| Compound | Symmetry | Functional | Result |
|---|---|---|---|
| tetragonal BiBaTe2F | P4/nmm, tetragonal | r2SCAN+rVV10 | theoretical energy band gap 0.65 eV |
| orthorhombic Zn2FeMn | Cmmm, orthorhombic | r²SCAN | density of states at the Fermi energy 0.54 per eV per atom |